{"formula": "YZr2B6", "sg": "P6/mmm", "xc": "optB86b-vdW", "conventional cell volume [Å³]": 96.89, "number of formula units Z": 1, "volume per atom [Å³]": 10.77}
{"formula": "Cd2Hg2SeTe3", "sg": "No. 25", "xc": "rev-vdW-DF2", "conventional cell volume [Å³]": 280.0, "number of formula units Z": 1}
{"formula": "Ba2AuSb", "sg": "No. 166", "xc": "PET-OMAD-S (machine-learned potential)", "conventional cell volume (hexagonal axes, 12 atoms) [Å³]": 402.9, "volume per atom [Å³]": 33.58}
{"formula": "CrV3", "sg": "P4/nmm", "xc": "SevenNet-l3i5 (machine-learned potential)", "conventional cell volume (8 atoms) [Å³]": 103.0}
{"formula": "rock-salt baria", "xc": "GGA-PBEsol", "conventional cell volume [Å³]": 169.4, "number of atoms in the cell": 8, "volume per atom [Å³]": 21.18}
{"formula": "PbZn4Te5", "sg": "R-3m", "xc": "GGA-PBEsol", "conventional cell volume (hexagonal axes) [Å³]": 735.2, "number of atoms in the cell": 30}
{"formula": "GdFeNi", "sg": "No. 74", "xc": "r²SCAN", "conventional cell volume (12 atoms) [Å³]": 194.9}
{"formula": "cubic Laves phase CaPd2", "xc": "r²SCAN", "conventional cell volume [Å³]": 453.1, "number of atoms in the cell": 24, "volume per atom [Å³]": 18.88}
{"formula": "Ti2Al3", "sg": "No. 83", "xc": "r²SCAN", "conventional cell volume (Z = 2) [Å³]": 159.0}
{"formula": "Li3Cr2VO6", "sg": "No. 12", "xc": "r²SCAN+U", "conventional cell volume (Z = 2) [Å³]": 211.9}
{"formula": "Cu5Al", "sg": "No. 65", "xc": "GGA-PBEsol", "conventional cell volume [Å³]": 141.0, "number of formula units Z": 2}
{"formula": "Au4SnSb", "sg": "No. 146", "xc": "GGA-PBE", "conventional cell volume (hexagonal axes, 18 atoms) [Å³]": 381.7}
{"formula": "ordered W0.5Mo0.5Si2", "sg": "No. 123", "xc": "r²SCAN+SOC", "conventional cell volume [Å³]": 80.28, "number of atoms in the cell": 6}
{"formula": "In5AlP4As2", "sg": "Cm", "xc": "r²SCAN+D3(BJ)-ATM", "conventional cell volume [Å³]": 608.4, "number of formula units Z": 2, "volume per atom [Å³]": 25.35}
{"formula": "zinc-blende mercury(II) selenide", "sg": "No. 216", "xc": "N12", "conventional cell volume [Å³]": 236.6, "number of atoms in the cell": 8}
{"formula": "cadmium pyrotantalate", "sg": "No. 12", "xc": "HSE", "conventional cell volume [Å³]": 345.2, "number of atoms in the cell": 22}
{"formula": "ScNi7", "sg": "No. 187", "xc": "r²SCAN", "conventional cell volume (Z = 1) [Å³]": 91.84, "volume per atom [Å³]": 11.48}
{"formula": "LiPb3BiO5", "sg": "No. 8", "xc": "HSE", "conventional cell volume (20 atoms) [Å³]": 407.8}
{"formula": "MgBeB14", "sg": "No. 74", "xc": "r²SCAN", "conventional cell volume [Å³]": 474.9, "number of atoms in the cell": 64, "volume per atom [Å³]": 7.420}
{"formula": "carbon bisulfide", "sg": "No. 62", "xc": "r²SCAN+D3(BJ)", "conventional cell volume [Å³]": 311.5, "number of formula units Z": 4}
{"formula": "AgCdAlTe3", "sg": "No. 8", "xc": "GGA-PBEsol", "conventional cell volume [Å³]": 376.5, "number of atoms in the cell": 12}
{"formula": "Ag2BiF8", "sg": "C2/m", "xc": "rev-vdW-DF2", "conventional cell volume (22 atoms) [Å³]": 343.0, "volume per atom [Å³]": 15.59}
{"formula": "boron monophosphide", "sg": "No. 42", "xc": "LDA", "conventional cell volume [Å³]": 127.4, "number of atoms in the cell": 8}
{"formula": "zinc-blende gallium monoarsenide", "sg": "No. 216", "xc": "GGA-PBE", "conventional cell volume [Å³]": 189.9, "number of atoms in the cell": 8}
{"formula": "Pb3CaO4", "sg": "No. 65", "xc": "r²SCAN", "conventional cell volume (Z = 2) [Å³]": 269.1}
{"formula": "half-Heusler VFeSb", "xc": "LDA", "conventional cell volume [Å³]": 183.9, "number of atoms in the cell": 12}
{"formula": "BaLaPd2P2", "sg": "No. 12", "xc": "MACE-MPA-0 (machine-learned potential)", "conventional cell volume (Z = 2) [Å³]": 275.2}
{"formula": "TaO", "sg": "Pm-3m", "xc": "r²SCAN", "conventional cell volume (Z = 3) [Å³]": 74.54}
{"formula": "Bi3SbTe4Br4", "sg": "No. 8", "xc": "HSE06+D3(BJ)", "conventional cell volume (24 atoms) [Å³]": 799.5}
{"formula": "LaTeF", "sg": "No. 194", "xc": "HSE", "conventional cell volume (Z = 2) [Å³]": 144.9, "volume per atom [Å³]": 24.15}
{"formula": "YRhAu2", "sg": "No. 139", "xc": "LDA", "conventional cell volume (8 atoms) [Å³]": 137.6}
{"formula": "CrRh6Sn", "sg": "No. 123", "xc": "rVV10", "conventional cell volume [Å³]": 119.1, "number of formula units Z": 1, "volume per atom [Å³]": 14.89}